Compound	Space group	Functional	Remark	Result
Ti7Mo6	R-3m	MACE-MPA-0 (machine-learned potential)	-	unit cell volume (hexagonal axes) 657.3 Å³; number of atoms in the cell 39; volume per atom 16.85 Å³
Au2CdZn	Fm-3m	r²SCAN+rVV10	-	volume of the unit cell 272.0 Å³; number of formula units Z 4; volume per atom 17.00 Å³
Si2GeSn	R3m	PET-OMAD-S (machine-learned potential)	-	cell volume (hexagonal axes) 286.8 Å³; number of formula units Z 3
RbBiSb	No. 12	r²SCAN+rVV10	-	volume of the unit cell 466.2 Å³; number of atoms in the cell 12
CdZnTe2	P-4m2	DFT (PBE)	-	unit cell volume 131.0 Å³; number of formula units Z 1
BaPbZr2O6	No. 25	PET-OMat-S+D3(BJ) (machine-learned potential)	-	volume of the unit cell (10 atoms) 148.2 Å³; volume per atom 14.82 Å³
Fe5Si	No. 189	DFT (r2SCAN)	doubtful	cell volume V 70.34 Å³; number of atoms in the cell 6
Rh2Al	No. 62	DFT (r2SCAN)	-	cell volume V (Z = 4) 162.6 Å³
MnSiB	No. 107	DFT (r2SCAN)	-	unit cell volume (6 atoms) 54.00 Å³
Y2N	No. 164	r²SCAN+rVV10	-	volume of the conventional unit cell 63.22 Å³; number of atoms in the cell 3
GeScSbTe4	No. 119	DFT (PBE)	-	conventional cell volume (Z = 2) 436.4 Å³
TaNb4Ni4P4	No. 87	DFT (r2SCAN)	-	unit cell volume (26 atoms) 345.5 Å³
RbC8	Fddd	r²SCAN0	-	cell volume (Z = 8) 949.0 Å³; volume per atom 13.18 Å³
Ti5N4S	No. 166	DFT (PBEsol)	-	unit cell volume (hexagonal axes) 309.0 Å³; number of formula units Z 3; volume per atom 10.30 Å³
GaAl3N4	No. 166	DFT (PBE)	-	unit cell volume (hexagonal axes) 210.1 Å³; number of formula units Z 3; volume per atom 8.755 Å³
NiAl3	P63/mmc	TM	-	unit-cell volume 112.2 Å³; number of formula units Z 2; volume per atom 14.02 Å³
GaI2	C2/m	PET-OMat-S+D3(BJ) (machine-learned potential)	-	volume of the unit cell 489.8 Å³; number of atoms in the cell 12; volume per atom 40.82 Å³
PdNi3	No. 12	MEAM (force field)	-	volume of the conventional unit cell (16 atoms) 192.9 Å³; volume per atom 12.06 Å³
rutile-type MgF2	-	PBE+D4	-	volume of the unit cell (6 atoms) 68.82 Å³
CdZnSe2	No. 160	Stillinger-Weber (force field)	-	conventional cell volume (hexagonal axes) 300.9 Å³; number of formula units Z 3
TiSeTe	No. 164	HSE06+D3(BJ)	-	cell volume 133.1 Å³; number of formula units Z 2
PtAuAg2	No. 12	PET-MAD-S 1.6 (machine-learned potential)	-	unit cell volume (8 atoms) 134.5 Å³
PtP2	No. 58	DFT (r2SCAN)	-	unit cell volume 96.36 Å³; number of atoms in the cell 6; volume per atom 16.06 Å³
Cd2Hg3ZnS6	No. 8	SevenNet-0 (machine-learned potential)	-	conventional cell volume (24 atoms) 615.7 Å³; volume per atom 25.65 Å³
NaTlCrCl4	No. 47	DFT (r2SCAN)	-	conventional cell volume (Z = 1) 222.7 Å³
HfVF6	Fm-3m	DFT (r2SCAN)	-	cell volume 536.4 Å³; number of formula units Z 4
Nb8Rh	No. 139	DFT (r2SCAN)	-	unit cell volume (Z = 2) 313.9 Å³
MoVS4	No. 187	PBE+D3(BJ)	-	cell volume V 101.1 Å³; number of atoms in the cell 6
V2OF5	P1	r²SCAN+U	-	cell volume V 100.1 Å³; number of atoms in the cell 8
Rh6VO4(PO4)5	Imm2	DFT (r2SCAN)	-	unit-cell volume 898.6 Å³; number of atoms in the cell 72
CoIrSi4	No. 141	DFT (PBEsol)	-	unit cell volume 331.0 Å³; number of atoms in the cell 24
TeSe2	No. 166	r²SCAN+rVV10	-	unit-cell volume (hexagonal axes, 9 atoms) 252.8 Å³; volume per atom 28.09 Å³